Simulation summary

YMnTeO₆ (C2/c)
functional: r2SCAN+U
energy above hull: 0.0 meV/atom
density: 5.44 g/cm³
formation energy with spin-orbit coupling: -2.272 eV/atom

Sr₂CaP₂ (Cmc2₁)
functional: r2SCAN+rVV10
energy above hull: 23 meV/atom
cohesive energy: 3.93 eV/atom
density: 3.10 g/cm³

CuFeF6 (R-3)
functional: r2SCAN+U
energy above hull: 0.0 meV/atom
density: 4.07 g/cm³

LiFeF4 (C2/c)
functional: r2SCAN+U
energy above hull: 15 meV/atom
density: 2.85 g/cm³

RhIr(BO₃)₂ (R3̄)
functional: r²SCAN
energy above hull: 46 meV/atom
cohesive energy: 5.88 eV/atom
density: 7.52 g/cm³
formation energy with spin-orbit coupling: -1.690 eV/atom

K2SrI2Br2 (C2/m)
functional: r2SCAN+rVV10
energy above hull: 37 meV/atom
cohesive energy: 3.35 eV/atom
density: 3.67 g/cm³
formation energy with spin-orbit coupling: -1.965 eV/atom

MgNbOsAl (F-43m)
functional: r²SCAN
energy above hull: 6 meV/atom
cohesive energy: 5.34 eV/atom
density: 8.95 g/cm³
formation energy with spin-orbit coupling: -0.371 eV/atom

CdI₂ (P3̄m1)
functional: r2SCAN+rVV10
energy above hull: 0.0 meV/atom
cohesive energy: 2.12 eV/atom
density: 5.65 g/cm³
formation energy with spin-orbit coupling: -0.696 eV/atom
measured: CdI2 (hexagonal): formation enthalpy = -203.3 kJ/mol (298 K); CdI2 (phase not stated): cohesive energy = 1.77 eV per atom; CdI2 (α, hexagonal): density = 5.67 g/cm³ (303 K)

CoGeS (P2₁)
functional: r²SCAN
energy above hull: 20 meV/atom
cohesive energy: 4.21 eV/atom
density: 6.33 g/cm³

KMgCo2Cl8 (P-1)
functional: r2SCAN+U+rVV10
energy above hull: 101 meV/atom
density: 2.67 g/cm³

Cs₂CuSbCl₆ (Fm3̄m)
functional: r2SCAN+rVV10
energy above hull: 17 meV/atom
cohesive energy: 3.20 eV/atom
density: 4.02 g/cm³
formation energy with spin-orbit coupling: -1.559 eV/atom

K₃LuCl₆ (R3̄)
functional: r2SCAN+rVV10
energy above hull: 25 meV/atom
cohesive energy: 3.98 eV/atom
density: 2.72 g/cm³

Tl₃Mg₂SbS₆ (C2/m)
functional: r²SCAN
energy above hull: 38 meV/atom
cohesive energy: 3.28 eV/atom
density: 5.80 g/cm³
formation energy with spin-orbit coupling: -0.747 eV/atom

CsAg₃S₂ (C2/m)
functional: r²SCAN
energy above hull: 21 meV/atom
cohesive energy: 3.04 eV/atom
density: 5.89 g/cm³

C₂₄H₂₂CuN₄O₁₀S₂ (P1̄)
functional: r2SCAN+rVV10
energy above hull: 217 meV/atom
cohesive energy: 5.02 eV/atom
density: 1.82 g/cm³

RbNaHfBr6 (P-31c)
functional: r2SCAN+rVV10
energy above hull: 45 meV/atom
cohesive energy: 3.68 eV/atom
density: 3.96 g/cm³
formation energy with spin-orbit coupling: -1.726 eV/atom

C13H15NO6 (P-1)
functional: r2SCAN+rVV10
energy above hull: 164 meV/atom
cohesive energy: 4.92 eV/atom
density: 1.47 g/cm³

LaZrTa₃O₁₁ (C2)
functional: r²SCAN
energy above hull: 0.0 meV/atom
cohesive energy: 7.44 eV/atom
density: 7.36 g/cm³
formation energy with spin-orbit coupling: -3.392 eV/atom

C₄H₇CdIN₂OS₂ (P2₁/c)
functional: r2SCAN+rVV10
energy above hull: 207 meV/atom
cohesive energy: 4.08 eV/atom
density: 2.69 g/cm³
formation energy with spin-orbit coupling: -0.268 eV/atom

sulfospurrite (Ca₅Si₂O₈(SO₄))
functional: r²SCAN
energy above hull: 2 meV/atom
cohesive energy: 5.88 eV/atom
density: 2.99 g/cm³
measured: density = 2.95 g/cm³ (silicocarnotite type, single crystal, measured density)

K₃Na₃MgBr₈ (R3̄m)
functional: r2SCAN+rVV10
energy above hull: 24 meV/atom
cohesive energy: 3.16 eV/atom
density: 3.03 g/cm³

Ba8Sn2Sb (C2/m)
functional: r²SCAN
energy above hull: 60 meV/atom
cohesive energy: 2.97 eV/atom
density: 4.61 g/cm³
formation energy with spin-orbit coupling: -0.665 eV/atom

Rb₂TcBr₂Cl₄ (I4/mmm)
functional: r2SCAN+rVV10
energy above hull: 4 meV/atom
cohesive energy: 3.44 eV/atom
density: 3.72 g/cm³

RbCaYBr₆ (P3̄1c)
functional: r2SCAN+rVV10
energy above hull: 14 meV/atom
cohesive energy: 3.98 eV/atom
density: 3.44 g/cm³